DFT results

When SrHfN2 (P4/nmm, #129) (temperature: 300 K) is calculated with r2SCAN, the median phonon mean free path for heat conduction is 14 nm, the median v_g (heat carriers) is 2.6 km s⁻¹ and the median relaxation time of heat-carrying phonons is 6.3 ps.

When SbSe (Imm2) is calculated with r2SCAN + SOC (remark: The undoped crystal's own electrons and holes change the coefficient by 10 μV/K or more up to 10²⁰ per cm³ at 300 K, up to 10²⁰ at 600 K and up to 10²⁰ at 900 K, and the second set's often at heavier doping and lower temperature too. Those values, of which some even have their sign reversed, hang on the overlap, and on giving electrons and holes the same relaxation time. r2SCAN can close a real gap. HSE06 gives these bands a gap of 0.02 eV), the intrinsic Seebeck coefficient along the a axis at 300 K is 23 μV/K, the intrinsic Seebeck coefficient along the a axis at 600 K is -32 μV/K, the intrinsic Seebeck coefficient along the a axis at 900 K is -55 μV/K, the intrinsic Seebeck coefficient along the b axis at 300 K is 91 μV/K, the intrinsic Seebeck coefficient along the b axis at 600 K is 125 μV/K and the intrinsic Seebeck coefficient along the b axis at 900 K is 152 μV/K.

When CrPd14Ga (P4/mmm) is calculated with r2SCAN, the Cr 3d projected DOS at the Fermi level (states/eV per Cr atom) is 1.89, the Pd 4d projected DOS at the Fermi level (states/eV per Pd atom) is 1.21, the Ga 4s projected DOS at the Fermi level (states/eV per Ga atom) is 0.093 and the Ga 4p projected DOS at the Fermi level (states/eV per Ga atom) is 0.18.

When Ruddlesden-Popper Sr3Fe2O6 (temperature: 600 K) is calculated with r2SCAN+U, the frequency at 50% cumulative lattice thermal conductivity for 100 nm grains is 85 1/cm and the frequency at 90% cumulative lattice thermal conductivity for 100 nm grains is 384 1/cm.